{"compound": "TiSi2 (010) (Cmcm) grown on tetragonal AlInP2 (001) [zincblende (100)]", "method": "r2SCAN+rVV10", "remark": "this method failed a lab check: work of separation", "W_sep [J/m2]": 1.81}
{"compound": "ordered Ba0.25Sr0.75MnO3", "space_group": "P-6m2, hexagonal", "method": "r2SCAN+U", "V/N [Å³/atom]": 12.0}
{"compound": "Hg2CdSTe2", "space_group": "Cm, monoclinic", "method": "DFT (PBEsol)", "remark": "doubtful", "directionally averaged lattice thermal conductivity κL at 300 K [W/mK]": 1.059, "average lattice thermal conductivity of the isotopically pure crystal at 300 K [W/mK]": 1.062}
{"compound": "Li2NdPmSe4", "space_group": "P2/m, monoclinic", "method": "r2SCAN meta-GGA", "formation energy from the elements [eV per atom]": -1.93}
{"compound": "I-Cu2WS4", "system": "at 300 K", "method": "r2SCAN+rVV10", "κL [W/mK]": 7.2, "lattice thermal conductivity without isotope scattering [W/mK]": 7.3, "κph with boundary scattering for 100 nm grains [W/mK]": 4.5, "thermal diffusivity due to phonons [mm²/s]": 4.1, "CV [MJ/(m³ K)]": 1.75, "heat-capacity-weighted mean anharmonic linewidth relative to frequency (%)": 1.5}
{"compound": "Ca4In5Ga2", "space_group": "P2/m, monoclinic", "method": "r2SCAN meta-GGA", "ε2^inter(3 eV)": 8.8, "ε2^inter(5 eV)": 4.0}
{"compound": "InAsSe3", "space_group": "C2/m", "system": "interstitial Se, in the growth that favours it most", "method": "r2SCAN+rVV10 with HSE06 band edges", "remark": "further charges may be stable", "formation energy with the Fermi level at midgap [eV]": -0.03}
{"compound": "GaAl11", "space_group": "P6/mmm, hexagonal", "method": "r2SCAN meta-GGA", "Al–Al nearest-neighbor distance [Å]": 2.60, "Ga–Ga nearest-neighbor distance [Å]": 2.83}
{"compound": "Ba2NiIrZn6", "space_group": "R-3m, rhombohedral", "method": "r2SCAN meta-GGA", "modulus of rigidity (G) [GPa]": 27.0, "Young's modulus E [GPa]": 70.9, "Poisson ratio (ν)": 0.31, "density [g/cc]": 7.09, "bulk modulus under hydrostatic loading [GPa]": 62.7, "universal anisotropy index (5G_V/GR + KV/KR − 6)": 4.3}
{"compound": "V2Ru", "space_group": "C2/m", "method": "r2SCAN meta-GGA", "Fermi-level density of states [per eV per atom]": 0.69}
{"compound": "K2ZnTiSe4", "space_group": "I-42m, tetragonal", "method": "DFT (PBEsol)", "V/N [Å³/atom]": 25.3}
{"compound": "Tl2SiSe3", "space_group": "P-1, triclinic", "method": "r2SCAN+rVV10", "formation energy from the elements [eV per atom]": -0.55}
{"compound": "Mg2HfO4", "space_group": "Fd-3m, cubic", "method": "r2SCAN meta-GGA", "mean Bader atomic volume of magnesium [Å^3]": 4.6, "mean Bader atomic volume of hafnium [Å^3]": 12.1, "mean Bader atomic volume of oxygen [Å^3]": 14.6}
{"compound": "YSc3(BO3)4", "space_group": "P-1, triclinic", "method": "r2SCAN meta-GGA", "√⟨u²⟩ per Cartesian component for Y at 298 K [Å]": 0.074, "√⟨u²⟩ per Cartesian component for Sc at 298 K [Å]": 0.069, "√⟨u²⟩ per Cartesian component for B at 298 K [Å]": 0.071, "√⟨u²⟩ per Cartesian component for O at 298 K [Å]": 0.081}
{"compound": "W2Mo", "space_group": "Cmcm, orthorhombic", "method": "MACE-MPA-0 (machine-learned potential)", "V/N [Å³/atom]": 15.9}
{"compound": "cubic SrS (100)/TiO2 (100) (P42/mnm) heterostructure", "method": "r2SCAN+rVV10 with HSE06 band edges", "valence-band offset (SrS minus TiO2) [eV]": 2.70, "conduction-band offset (SrS minus TiO2) [eV]": 2.75}
{"compound": "HfMn", "space_group": "Pm-3m, cubic", "method": "r2SCAN meta-GGA", "magnetic moment [μB/atom]": 1.19}
{"compound": "CsBe4P3", "space_group": "P4/mmm, tetragonal", "method": "derived from AMSET without the carriers' screening of phonons (r2SCAN's bands fitted to HSE06's, with spin-orbit coupling), and from the phonons' Boltzmann equation (r2SCAN+rVV10)", "dimensionless figure of merit at 900 K, optimised over electron concentration, with the phonon thermal conductivity scaled from 300 K": 0.329}
{"compound": "K3SrCaY3Mn4O16", "space_group": "P21/m", "method": "r2SCAN meta-GGA", "density [g/cc]": 4.72, "decomposition energy (negative if stable) [meV atom⁻¹]": 33, "energy of cohesion [eV per atom]": 5.44}
{"compound": "LaNiAgSi2", "space_group": "P4/nmm, tetragonal", "system": "neutral V_Ag, 30-atom cell, from the pure elements", "method": "HSE06 hybrid DFT", "remark": "doubtful: it includes the strain energy of another functional's geometry", "defect formation energy [eV]": 1.67}
{"compound": "I4/mmm In(110) on Cmcm HfGe2(010), fit 2", "method": "r2SCAN+rVV10", "W_sep [J/m2]": 1.68, "minimum interfacial distance [Å]": 2.81, "interfacial contact potential [eV]": 0.197}
{"compound": "ordered Ti3ZnAl0.5In1.5", "space_group": "I4mm, tetragonal", "method": "DFT-LDA", "remark": "doubtful: it includes the strain energy of another functional's geometry", "formation energy from the elements [eV per atom]": -0.24}
{"compound": "Hf8MoPt2", "space_group": "C2/m", "method": "r2SCAN meta-GGA", "Vzz(Mo) [×10²¹ V/m²]": -8.79, "Mo-site field-gradient asymmetry parameter": 0.82, "magnitude of the Mo quadrupole coupling constant [MHz]": 4.67, "highest NQR transition frequency for Mo [MHz]": 1.27}
{"compound": "Pr2Ta2O7Cl2", "space_group": "C2/m", "method": "r2SCAN meta-GGA", "mean Bader atomic volume of praseodymium [Å^3]": 16.6, "mean Bader atomic volume of tantalum [Å^3]": 9.4, "mean Bader atomic volume of oxygen [Å^3]": 13.1, "mean Bader atomic volume of chlorine [Å^3]": 25.2}
{"compound": "Y5AuSe4", "space_group": "I4/m, tetragonal", "system": "neutral V_Se, Se-rich", "method": "r2SCAN meta-GGA", "defect formation energy [eV]": 4.74}
{"compound": "Na2ZnPbSn4", "space_group": "Cc, monoclinic", "system": "temperature: 600, bands: hse06, carriers: holes, doping: 19", "method": "strained cells' stresses (r2SCAN)", "longitudinal elastic modulus (AMSET input) [GPa]": 61}
{"compound": "Ca2Rh3AlSi4", "space_group": "P-4m2, tetragonal", "method": "r2SCAN meta-GGA", "V/N [Å³/atom]": 16.9}
{"compound": "ordered Ca2SnTe0.5Se2.5", "space_group": "C2/m, monoclinic", "method": "r2SCAN meta-GGA", "computed band gap [eV]": 1.51}
{"compound": "MgPd14Sn", "space_group": "P4/mmm, tetragonal", "method": "r2SCAN meta-GGA", "reflectance at a wavelength of 450 nm [%]": 61, "reflectance at a wavelength of 550 nm [%]": 64, "reflectance at a wavelength of 633 nm [%]": 68, "reflectance at a wavelength of 650 nm [%]": 69}
{"compound": "monazite-type PuPO4", "method": "r2SCAN meta-GGA", "K0 [GPa]": 119}
{"compound": "Mn2Pd3Pt3", "space_group": "Pmmm, orthorhombic", "method": "r2SCAN meta-GGA", "DOS at the Fermi level (SOC included) [per eV per atom]": 0.83}
{"compound": "LaScSi", "space_group": "I4/mmm, tetragonal", "method": "r2SCAN meta-GGA", "V/N [Å³/atom]": 25.5}